DFT results

Crystal; Symmetry; Method; Result; experiment
2H-cuprous ferrite; -; r2SCAN+U; "crystallographic density D_x 5.50 g/cm³; energy relative to competing phases 10 meV/atom"; CuFeO2 (delafossite, R-3m): density 5.52 g/cm³ (synthetic)
monoclinic silver carbonate; -; r²SCAN; "crystallographic density D_x 6.10 g/cm³; energy relative to competing phases -83 meV/atom; cohesive energy per atom 4.50 eV atom⁻¹"; density 6.077 g/cm³ (given as specific gravity)
Li3EuBi2; P-3m1; r²SCAN; "crystallographic density D_x 6.75 g/cm³; energy relative to competing phases 17 meV/atom; cohesive energy per atom 2.68 eV atom⁻¹; DOS at E_F 0.62 per eV per atom"; -
TiTaGe2; P4mm; GGA-PBEsol; "crystallographic density D_x 9.615 g/cm³; mean nearest-neighbour distance 2.643 Å; unit cell dimension a 3.471 Å; lattice parameter c 5.363 Å; average nearest-neighbor distance at the 10-coordinate Ta site 2.768 Å"; -
Ba2CrF6; I4/mmm; r2SCAN+U; "crystallographic density D_x 5.24 g/cm³; energy relative to competing phases 64 meV/atom"; -
Mg2PCl; R-3m; r2SCAN+rVV10; "crystallographic density D_x 2.39 g/cm³; energy relative to competing phases 110 meV/atom; cohesive energy per atom 3.36 eV atom⁻¹"; -
Co9H; P-3m1; r²SCAN; "crystallographic density D_x 8.99 g/cm³; cohesive energy per atom 4.45 eV atom⁻¹; DOS at E_F 0.62 per eV per atom"; -
BaTe2O7; Imma; r²SCAN; "crystallographic density D_x 5.76 g/cm³; energy relative to competing phases 70 meV/atom; cohesive energy per atom 4.13 eV atom⁻¹"; -
KP8; P-1; r2SCAN+rVV10; "crystallographic density D_x 1.99 g/cm³; energy relative to competing phases 43 meV/atom; cohesive energy per atom 3.42 eV atom⁻¹"; -
α-germanium selenide; -; r2SCAN+D4; "crystallographic density D_x 5.22 g/cm³; energy relative to competing phases 18 meV/atom"; density 5.52 g/cm³ (orthorhombic)
Ba3Bi5Sb4; P4/mmm; r2SCAN+rVV10; "crystallographic density D_x 8.39 g/cm³; energy relative to competing phases 122 meV/atom; cohesive energy per atom 3.09 eV atom⁻¹; DOS at E_F 0.53 per eV per atom"; -
LuYI3Cl3; C2; r2SCAN+rVV10; "crystallographic density D_x 3.26 g/cm³; energy relative to competing phases 62 meV/atom; cohesive energy per atom 4.21 eV atom⁻¹"; -
cobalt disilicide; Pnma; r²SCAN; "crystallographic density D_x 5.36 g/cm³; energy relative to competing phases 275 meV/atom; cohesive energy per atom 4.81 eV atom⁻¹; DOS at E_F 0.55 per eV per atom"; "CoSi2 (Fm-3m): cohesive energy 341.1 kcal/mol (latent heat of sublimation); CoSi2 (cubic, Fm-3m): density 4.95 g/cm³"
ZrVS2; P63/mmc; r²SCAN; "crystallographic density D_x 5.11 g/cm³; cohesive energy per atom 5.62 eV atom⁻¹; DOS at E_F 0.12 per eV per atom"; -
LaRh2B2; I4/mmm; r²SCAN; "crystallographic density D_x 7.93 g/cm³; cohesive energy per atom 6.16 eV atom⁻¹; DOS at E_F 0.30 per eV per atom"; -
Lu3Y2Ge3; Amm2; r²SCAN; "crystallographic density D_x 8.07 g/cm³; energy relative to competing phases 0 meV/atom; cohesive energy per atom 5.00 eV atom⁻¹; DOS at E_F 0.46 per eV per atom"; -